Computed values

| compound | theory | remark | result |
|---|---|---|---|
| C2/c GdNbO4(110) on C2/c BiVO4(11-1) | r2SCAN+rVV10 | - | separation work 2.13 J m-2; shortest interfacial contact distance 2.36 angstrom; dipole-induced potential shift at the interface -1.16 eV |
| CuAl2 (110)/SiC (110) [F-43m] stack | r2SCAN+rVV10 | this method failed a lab check: work of separation | separation work 2.65 J m-2 |
| Ni3Se2 (01-12)/Ba3W2O9 (01-12) stack | r2SCAN+rVV10 | this method failed a lab check: work of separation | separation work 0.400 J m-2 |
| Sn (110)/Fe3Al (100) stack | r2SCAN+rVV10 | - | separation work 2.72 J m-2; shortest interfacial contact distance 2.66 angstrom; work function difference (Sn minus Fe3Al) 0.514 eV |
| Al (111)/AlN (11-20) stack | r2SCAN+rVV10 | this method failed a lab check: work of separation | separation work 1.93 J m-2 |
| Ti3AlC2 (0001)/Sb (0001) stack | r2SCAN+rVV10 | - | separation work 2.01 J m-2; shortest interfacial contact distance 2.66 angstrom; work function difference (Ti3AlC2 minus Sb) 0.343 eV |
| WP2 (010)/ZrS2 (0001) stack | r2SCAN+rVV10 | this method failed a lab check: work of separation | separation work 0.334 J m-2 |
| Ru (10-10)/NdS (100) stack | r2SCAN+rVV10 | - | separation work 2.91 J m-2; shortest interfacial contact distance 2.32 angstrom; work function difference (Ru minus NdS) 2.38 eV |
| P4/nmm ThOTe(001) on P42/mnm SnO2(110) | r2SCAN+rVV10 | - | separation work 0.394 J m-2; shortest interfacial contact distance 2.89 angstrom; dipole-induced potential shift at the interface -0.805 eV |
| NiAl (110) bonded to ZrC (001) | r2SCAN+rVV10 | - | ideal work of separation (W_sep) 2.29 J m-2; adhesion energy Wad (capped at twice the metal's surface energy) 2.29 J m-2; contact angle 81.6 °; vertical distance across the interface 2.26 angstrom |
| Fd-3m YIr2(111) on I4/mcm Zr2Ni(110) | r2SCAN+rVV10 | - | separation work 5.11 J m-2; shortest interfacial contact distance 2.51 angstrom; work function difference (YIr2 minus Zr2Ni) -0.07 eV |
| F-43m CuCl(110) on Pm-3m LaAlO3(110) | r2SCAN+rVV10 | - | separation work 0.962 J m-2; shortest interfacial contact distance 1.85 angstrom; dipole-induced potential shift at the interface 1.17 eV |